Computed values

crystal	symmetry	functional	result
tantalum vanadium oxide TaVO5	Pmm2, no. 25	r²SCAN	unit cell volume (14 atoms) 181.9 Å³
Zr3Ti6CN2	C2/m, no. 12	MS-PBEl	unit cell volume 371.2 Å³; number of formula units Z 2
thallium lanthanum holmium sulfide Tl2LaHoS4	P2/m, no. 10	r²SCAN+rVV10	unit cell volume (8 atoms) 216.9 Å³
rock-salt copper(I) bromide	-	GFN1-xTB (tight binding)	unit cell volume 159.3 Å³; number of atoms in the cell 8
Li2TiGeO5	Pmn21, no. 31	r²SCAN	unit cell volume (Z = 2) 193.3 Å³
cubic barium fluoride	-	HSE	unit cell volume (Z = 4) 239.2 Å³; volume per atom 19.93 Å³
CaGeP2O8	C2/m, no. 12	HSE	unit cell volume 280.2 Å³; number of atoms in the cell 24
hafnium niobium germanide Hf7Nb42Ge23	Pm, no. 6	r²SCAN	unit cell volume 1259 Å³; number of atoms in the cell 72